DFT results

Calculations on Sn₆GeSi₉ (R3m, no. 160) with PBE yield a volume of the conventional unit cell (hexagonal axes) of 1252 Å³, a number of atoms in the cell of 48 and a volume per atom of 26.09 Å³. With optB86b-vdW, we obtain for Lu2Se (P63/mmc) a volume of the conventional unit cell (6 atoms) of 151.7 Å³. With LDA, we obtain for Ag₂HfCl₆ (R3̄, no. 148) a volume of the conventional unit cell (hexagonal axes) of 592.2 Å³ and a number of atoms in the cell of 27. Calculations on RuRhAl₂ (Fm3̄m, no. 225) with PET-OMAD-S (machine-learned potential) yield a volume of the conventional unit cell of 209.2 Å³ and a number of atoms in the cell of 16.